First-principles data

Q: What does r2SCAN give for devitrite (Na2Ca3Si6O16)?
A: The elastic modulus c11 is 175 GPa, the elastic modulus c12 is 43.7 GPa, the elastic modulus c13 is 33.8 GPa, the elastic modulus c22 is 146 GPa, the elastic modulus c23 is 44.7 GPa and the elastic modulus c33 is 108 GPa.

Q: What does r2SCAN give for Nb4GaC2 (Cmcm, #63)?
A: The enthalpy of formation is -0.59 eV/atom.